Computed values

formula & symmetry & method & result \\
\hline
Y8As3PTe3 & No. 166 & r2SCAN+rVV10 & unscreened plasma energy of free electrons 2.72 eV; least unscreened plasma energy over polarisations 2.11 eV; lowest plasmon 15.93 eV; sunlight absorbed by an opaque piece 61 %; daylight through a 10 nm film 61 %; width of hyperbolic range 0.00 eV \\
BiPtTeO6 & No. 163 & DFT (r2SCAN) & unscreened plasma energy of free electrons 2.32 eV; least unscreened plasma energy over polarisations 2.27 eV; lowest plasmon 1.45 eV; width of clear window above plasmon 0.74 eV; sunlight absorbed by an opaque piece 73 %; daylight through a 10 nm film 78 % \\
Sc2Sn5 & Pmmn & DFT (r2SCAN) & unscreened plasma energy of free electrons 4.41 eV; least unscreened plasma energy over polarisations 2.74 eV; lowest plasmon 14.26 eV; plasmonic quality −ε1/ε2 at 633 nm 0.36; sunlight absorbed by an opaque piece 33 %; daylight through a 10 nm film 19 % \\
Ti5Si3N & P63/mcm & DFT (r2SCAN) & unscreened plasma energy of free electrons 2.61 eV; least unscreened plasma energy over polarisations 2.32 eV; lowest plasmon 17.22 eV; sunlight absorbed by an opaque piece 47 %; daylight through a 10 nm film 24 %; width of hyperbolic range 0.00 eV \\
TiNb5C6 & No. 12 & DFT (r2SCAN) & unscreened plasma energy of free electrons 6.32 eV; least unscreened plasma energy over polarisations 5.99 eV; lowest plasmon 23.53 eV; sunlight absorbed by an opaque piece 41 %; daylight through a 10 nm film 42 %; width of hyperbolic range 0.00 eV \\
Mg4Cu2In5 & P2/m & DFT (r2SCAN) & unscreened plasma energy of free electrons 6.67 eV; least unscreened plasma energy over polarisations 5.75 eV; lowest plasmon 11.60 eV; plasmonic quality −ε1/ε2 at 633 nm 1.8; sunlight absorbed by an opaque piece 15 %; daylight through a 10 nm film 18 % \\
Sc2AgGa3 & No. 156 & DFT (r2SCAN) & unscreened plasma energy of free electrons 2.49 eV; least unscreened plasma energy over polarisations 1.67 eV; lowest plasmon 13.56 eV; sunlight absorbed by an opaque piece 46 %; daylight through a 10 nm film 18 %; width of hyperbolic range 0.00 eV \\
MgTa4Ir5 & P4/mmm & DFT (r2SCAN) & unscreened plasma energy of free electrons 6.38 eV; least unscreened plasma energy over polarisations 5.85 eV; lowest plasmon 15.22 eV; sunlight absorbed by an opaque piece 40 %; daylight through a 10 nm film 20 %; width of hyperbolic range 0.00 eV \\
ZnGaAl2 & No. 123 & DFT (r2SCAN) & unscreened plasma energy of free electrons 11.83 eV; least unscreened plasma energy over polarisations 11.44 eV; lowest plasmon 14.73 eV; plasmonic quality −ε1/ε2 at 633 nm 1.2; sunlight absorbed by an opaque piece 10 %; daylight through a 10 nm film 7 % \\
Mg3Pd4Ga2 & No. 164 & DFT (r2SCAN) & unscreened plasma energy of free electrons 6.54 eV; least unscreened plasma energy over polarisations 5.42 eV; lowest plasmon 14.63 eV; plasmonic quality −ε1/ε2 at 633 nm 1.3; sunlight absorbed by an opaque piece 29 %; daylight through a 10 nm film 55 % \\
La2Ag3Zn4In & No. 115 & DFT (r2SCAN) & unscreened plasma energy of free electrons 4.34 eV; least unscreened plasma energy over polarisations 3.06 eV; lowest plasmon 11.11 eV; plasmonic quality −ε1/ε2 at 633 nm 0.50; sunlight absorbed by an opaque piece 33 %; daylight through a 10 nm film 34 % \\
Ti4GeC3 & P63/mmc & DFT (r2SCAN) & unscreened plasma energy of free electrons 3.83 eV; least unscreened plasma energy over polarisations 3.62 eV; lowest plasmon 12.57 eV; sunlight absorbed by an opaque piece 46 %; daylight through a 10 nm film 23 %; width of hyperbolic range 0.00 eV \\